- 1T-hafnium disulfide: PBE+D3(BJ) unit cell volume (Z = 1) 64.94 Å³
- CNTaW (Pmm2, no. 25): r²SCAN unit cell volume 84.80 Å³, number of formula units Z 2, volume per atom 10.60 Å³
- AlBa₃Sb₃ (Cmce, no. 64): r2SCAN+rVV10 unit-cell volume 2156 Å³, number of atoms in the cell 56, volume per atom 38.50 Å³
- zinc peroxide (Pa3̄, no. 205): MACE-MPA-0 (machine-learned potential) unit cell volume (Z = 4) 123.2 Å³
- bcc gold: r²SCAN unit cell volume (2 atoms) 35.26 Å³
- CaIn2P2 (P63/mmc): r2SCAN+rVV10 cell volume 245.1 Å³, number of atoms in the cell 10
- AlHf₂Ti (P4/mmm, no. 123): r²SCAN cell volume (Z = 1) 75.88 Å³, volume per atom 18.97 Å³
- beta-acetonitrile (C₂H₃N): r2SCAN+D3(BJ) unit cell volume 228.0 Å³, number of formula units Z 4
- BCo₆ (P4/mbm, no. 127): r²SCAN conventional cell volume 555.5 Å³, number of formula units Z 8
- NpBr3 (P63/m): HSE volume of the unit cell (Z = 2) 243.9 Å³, volume per atom 30.49 Å³
- BeZnGeSiAs4 (I-4): HSE conventional cell volume (16 atoms) 331.5 Å³
- Mg₂NSc₆ (Fm3̄m, no. 225): r²SCAN volume of the unit cell (36 atoms) 762.5 Å³
- AlAs₃GaIn (Imm2, no. 44): GGA-PBE unit cell volume 306.1 Å³, number of atoms in the cell 12
- zirconium(IV) nitride (R3̄m, no. 166): PET-OMAD-S (machine-learned potential) unit cell volume (hexagonal axes, Z = 3) 252.4 Å³
- H₂IRbS (Pmma, no. 51): mBEEF unit cell volume 347.8 Å³, number of atoms in the cell 10
- HfWO4 (Pc): GGA-PBEsol volume of the unit cell (Z = 2) 130.0 Å³, volume per atom 10.84 Å³
- B2 NbRu: GGA-PBEsol unit cell volume 30.86 Å³, number of atoms in the cell 2
- F₃₁Fe₉ (Amm2, no. 38): r2SCAN+U volume of the conventional unit cell (80 atoms) 1120 Å³, volume per atom 14.00 Å³
- NiTaTi₂ (P4/mmm, no. 123): HSE unit cell volume 62.04 Å³, number of formula units Z 1, volume per atom 15.51 Å³
- CuPt₂Ti₂ (Fmm2, no. 42): PET-OMat-S (machine-learned potential) unit-cell volume 299.1 Å³, number of formula units Z 4
- double perovskite Ba₂LiO₆Re: GGA-PBEsol unit-cell volume (40 atoms) 527.3 Å³
- CaO₆PbZr₂ (P4/mmm, no. 123): LAK volume of the unit cell 144.6 Å³, number of atoms in the cell 10
- cobalt monogermanide (Pnma, no. 62): RPBE unit cell volume 108.6 Å³, number of formula units Z 4, volume per atom 13.58 Å³
- CN₂SSr₆ (P4/mmm, no. 123): PET-OMAD-S (machine-learned potential) unit-cell volume 243.0 Å³, number of atoms in the cell 10